crystal; symmetry; theory; result
Ba₂Pd₆InB; #166; DFT-r2SCAN; EFG Vzz (B) -0.03 ×10²¹ V/m²
InGaAl₂S₆; #15; DFT-r2SCAN; "EFG Vzz (In) -17.3 ×10²¹ V/m²; ηQ(In) 0.42; magnitude of e²qQ/h at the In site 323 MHz; position of the highest-frequency peak in the indium NQR spectrum 53.1 MHz; EFG Vzz (Ga) 5.96 ×10²¹ V/m²; ηQ(Ga) 0.43"
Ca₂MgPt₃; #166; DFT-r2SCAN; "EFG Vzz (Ca) -0.07 ×10²¹ V/m²; ηQ(Ca) 0.00; magnitude of e²qQ/h at the Ca site 0.071 MHz; position of the highest-frequency peak in the calcium NQR spectrum 0.015 MHz; EFG Vzz (Mg) -2.58 ×10²¹ V/m²; ηQ(Mg) 0.00"
Tb₇MnBr₁₂; #148; r2SCAN+rVV10; "EFG Vzz (Mn) -0.064 ×10²¹ V/m²; ηQ(Mn) 0.00; magnitude of e²qQ/h at the Mn site 0.512 MHz; position of the highest-frequency peak in the manganese NQR spectrum 0.154 MHz"